crystal & symmetry & case & method & remark & result \\
\hline
K$_2$GaI$_3$ & Immm & - & r2SCAN+rVV10 & - & hole effective mass along [010] 0.36 m_e; effective mass of holes in the a direction 2.8 m_e \\
MnNbVO$_6$ & Cm & - & r2SCAN+U shifted to the HSE06 gap & - & RI at 589 nm (along c) 2.33; b-axis refractive index at 589 nm 2.38; refractive index n at 589 nm for polarisation normal to (100) 2.65 \\
lacroixite (NaAl(PO$_4$)F) & - & - & DFT (r2SCAN) & - & 11 component of the elastic stiffness tensor in Voigt notation 191 GPa; 12 component of the elastic stiffness tensor in Voigt notation 69.5 GPa; 13 component of the elastic stiffness tensor in Voigt notation 60.9 GPa; 22 component of the elastic stiffness tensor in Voigt notation 314 GPa; 23 component of the elastic stiffness tensor in Voigt notation 65.2 GPa; 33 component of the elastic stiffness tensor in Voigt notation 212 GPa \\
Sr2ScNbO6 & Fm-3m & - & DFT-PBEsol & - & polycrystalline Poisson's ratio ν (Hill average) 0.253; isotropic aggregate V$_P$ 7.516 km s⁻¹; v$_t$ (polycrystal) 4.324 km s⁻¹; Debye characteristic temperature from elastic data 606.8 K \\
InGaS3 & P61 & - & DFT (r2SCAN) & - & size of the Ga NMR quadrupolar coupling C$_Q$ 12.4 MHz; max. NQR freq. (Ga) 6.82 MHz \\
Y$_3$BiO$_7$ & P$\bar{1}$ & Y-on-Bi antisite defect (Y$_{\mathrm{Bi}}$), site 1b at 0 0 0.5, in equilibrium with the phases into which the crystal would decompose & r2SCAN with HSE06 band edges & further charges may be stable & defect formation energy E^f for a mid-gap Fermi level 1.36 eV \\
Y4Te3S4 & C2/m & - & r2SCAN+rVV10 shifted to the HSE06 gap & - & calculated absorption onset energy minus bandgap 0.02 eV; threshold energy for direct absorption of 10 per micrometer 2.26 eV; direct absorption coefficient at 589 nm 1.1 per μm; η$_{max}$ of an ideal 0.5 μm thick solar cell (direct transitions only) 20.1 % \\
Ca2Bi2Se5 & P-3m1 & N on Se's site, site 2d at 1/3 2/3 0.41 & hybrid DFT (HSE06) & - & acceptor ionization energy (0/-) 0.01 eV; (0/-) acceptor level below the conduction band 1.43 eV \\
MnP$_3$O$_9$ & Cc & - & r2SCAN+U & - & compression modulus 53 GPa \\
Ca$_2$LaZn$_2$Ge$_2$ & R$\bar{3}$m & - & r2SCAN+rVV10 & metallic, and in good metals electrons carry most of the heat & ratio of bulk to shear moduli (K/G) 1.57; P-wave velocity V$_P$ 4.34 km s⁻¹; sound velocity v$_T$ (shear mode) 2.54 km s⁻¹; average sound velocity 2.82 km s⁻¹; Debye temperature θ$_D$ 283 K; minimum lattice thermal conductivity κ$_{min}$ 0.60 W/(m K) \\
YCu4Co3O12 & Im-3 & - & r2SCAN+U & - & volume per atom 9.5 Å³/atom \\
K2NiF4-type Ba$_2$ZrO$_4$ & - & substitutional H on the O site (H$_{\mathrm{O}}$) (next to 2 Zr), 1 in 20 & vdW-DF-cx & - & calculated largest eigenvalue gap in the neighborhood of the Fermi level 3.209 eV; calculated gap between the highest occupied and lowest unoccupied levels 0.000 eV \\
Fe$_5$GaAl$_2$ & P4/mmm & - & DFT (r2SCAN) & - & maximum on-site magnetic moment 2.80 Bohr magnetons; magnetic polarization J 1.41 T; absolute spin polarisation at the Fermi level 42 %; energy advantage of parallel spin alignment over the best alternative arrangement 19 meV per magnetic atom \\
BaF$_3$ & P2$_1$/m & - & DFT (r2SCAN) & - & average Bader charge of Ba 1.75 e; average Bader charge of F -0.58 e \\
alpha-B & R-3m & (10-11) surface, ending in B over B and 2 B, from the bulk band edges & hybrid DFT (HSE06) & - & surface EA 3.02 eV \\
MgSiPSb & Cc & - & DFT-PBEsol & - & calculated energy gap 0.80 eV \\
AsF2Mn & Pm & - & r2SCAN+U+rVV10 & - & formation energy relative to the convex hull 212 meV atom⁻¹; density ρ 3.79 g/cm^3 \\
YB$_6$ & Pm$\bar{3}$m & +3% uniaxial strain along [111] & PET-MAD-S 1.6 (machine-learned potential) & - & energy relative to the unstrained structure 3.275 meV atom⁻¹; σ (uniaxial, tension positive) 3.422 GPa \\
BaZnGeSe4 & Ama2 & (010) surface, ending in Se over GeSe2 (out of ZnGeSe2), Zn (out of ZnGeSe2), Se and 2 Ba, from the bulk band edges & r2SCAN+rVV10 & - & surface EA 5.68 eV \\
Ba$_2$Pd$_4$ZnIn$_3$ & P$\bar{4}$m2 & - & DFT (r2SCAN) & - & volume per atom 24.0 Å³/atom \\
Y$_5$Ru$_2$Te$_2$ & Cmce & - & r2SCAN+rVV10 & - & L* (CIELAB colour) 73; color coordinate a* -1; b* 2; CIELAB chroma C* 2 \\
Y$_6$PtAs$_2$Se$_3$ & C2/m & - & DFT (r2SCAN) & metallic, and in good metals electrons carry most of the heat & ratio of bulk to shear moduli (K/G) 1.72; P-wave velocity V$_P$ 4.64 km s⁻¹; sound velocity v$_T$ (shear mode) 2.65 km s⁻¹; average sound velocity 2.95 km s⁻¹; Debye temperature θ$_D$ 302 K; minimum lattice thermal conductivity κ$_{min}$ 0.66 W/(m K) \\
InS & R3m & at 300 K & r2SCAN+rVV10 & - & median phonon group velocity (heat-carrying modes, κ$_{max}$ direction) 1.5 km s⁻¹; median relaxation time of heat-carrying phonons along the highest-κ direction 38 ps \\
GaVO$_4$ & C2/m & substitutional Si on the vanadium site (Si$_{\mathrm{V}}$) & r2SCAN with HSE06 band edges & - & acceptor ionization energy (0/-) 1.35 eV; (0/-) acceptor level below the conduction band 2.36 eV \\